DFT results

When pyrochlore cadmium pyrotantalate is calculated with r2SCAN+rVV10, the magnetic moment per formula unit is 0.00 μB.
When RuLu2CF2 (space group Immm) is calculated with r2SCAN+rVV10, the magnetic moment per formula unit is 0.00 μB.
We ran r2SCAN+rVV10 on GaCl2F (space group Cmc2_1) and found that its magnetic moment per formula unit is 0.00 μB.
We ran r2SCAN+rVV10 on ThTi2O6 (thorium titanate) (space group P-31m) and found that its magnetic moment per formula unit is 0.00 μB.
When CaTiO3 (calcium titanium oxide) (space group P4/mbm) is calculated with r²SCAN, the magnetic moment per formula unit is 0.00 μB.
We ran r2SCAN+U on Cu4BaNaKO8 (space group Fmm2) and found that its magnetic moment per formula unit is 0.00 μB.
When L10 NiFe is calculated with LDA, the magnetic moment per formula unit is 3.05 μB.
We ran r²SCAN on RbNaNpO4 (space group I4mm) and found that its magnetic moment per formula unit is 0.00 μB.
We ran r2SCAN+rVV10 on normal spinel magnesium indium sulfide and found that its magnetic moment per formula unit is 0.00 μB.
We ran r²SCAN on Rb3KO2 (space group P21/m) and found that its magnetic moment per formula unit is 0.00 μB.
When TiVHf2O8 (space group Pmm2) is calculated with GGA-PBE (remark: another spin order may be lower), the magnetic moment per formula unit is 1.00 μB.
When Zn3CdMg2Sr3Sb6 (space group P3m1) is calculated with r²SCAN, the magnetic moment per formula unit is 0.00 μB.